{"compound": "NiAs-type beryllium telluride", "method": "PET-OMat-S (machine-learned potential)", "cell volume V (Z = 2) [Å³]": 78.26, "volume per atom [Å³]": 19.56}
{"compound": "C4H12Br4FeP", "space_group": "F-43m, #216", "method": "rVV10", "cell volume V (88 atoms) [Å³]": 1304, "volume per atom [Å³]": 14.82}
{"compound": "Ag1 Cu1 Hg1 S2 Se2 Sn1", "space_group": "P1, #1", "method": "GAM", "cell volume V [Å³]": 432.3, "number of formula units Z": 2}
{"compound": "cubic tripotassium bismuthide", "space_group": "Fm-3m, #225", "method": "rev-vdW-DF2", "cell volume V (Z = 4) [Å³]": 650.4}
{"compound": "Al1 Ca2 Ga1 N2", "space_group": "I-4m2, #119", "method": "PET-MAD-S 1.6 (machine-learned potential)", "cell volume V (48 atoms) [Å³]": 765.0}
{"compound": "Ba2 Cd1 O3", "space_group": "P-3m1, #164", "method": "r2SCAN", "cell volume V (6 atoms) [Å³]": 108.5}
{"compound": "F6 Fe1 In1", "space_group": "P-1, #2", "method": "PBEsol", "cell volume V (8 atoms) [Å³]": 113.8}
{"compound": "Hg3 Se2 Te1", "space_group": "Imm2, #44", "method": "PET-MAD-S 1.6 (machine-learned potential)", "cell volume V (12 atoms) [Å³]": 379.6}
{"compound": "Ta5WMo4", "space_group": "P4/mmm", "method": "PBEsol", "cell volume V [Å³]": 163.6, "number of formula units Z": 1, "volume per atom [Å³]": 16.36}
{"compound": "N2 Se1 Th2", "space_group": "P-3m1, #164", "method": "SevenNet-0 (machine-learned potential)", "cell volume V [Å³]": 102.2, "number of atoms in the cell": 5}
{"compound": "Sr2CoSbO6", "space_group": "C2/m", "method": "PBE", "cell volume V [Å³]": 257.0, "number of formula units Z": 2}
{"compound": "Lu2 Mg3 O6", "space_group": "Fddd, #70", "method": "r2SCAN", "cell volume V (Z = 8) [Å³]": 1038}
{"compound": "ZnAl2SnN4", "space_group": "Pm", "method": "HSE06", "cell volume V [Å³]": 95.14, "number of atoms in the cell": 8, "volume per atom [Å³]": 11.89}
{"compound": "RbCuS", "space_group": "Pnma", "method": "r²SCAN+rVV10", "cell volume V (Z = 4) [Å³]": 381.2}
{"compound": "LaCo2Al3", "space_group": "Cmcm", "method": "r2SCAN", "cell volume V [Å³]": 407.0, "number of formula units Z": 4}
{"compound": "CuGaS2 (copper thiogallate)", "space_group": "P4/mmm, #123", "method": "LDA", "cell volume V [Å³]": 59.84, "number of atoms in the cell": 4}